First-principles data

With DFT-PBEsol, we obtain for As3GaIn3Sb [Pm] (under uniaxial strain of +1.5% in the [001] direction) (remark: without LO-TO splitting) a top zone-centre optical mode of 223 1/cm.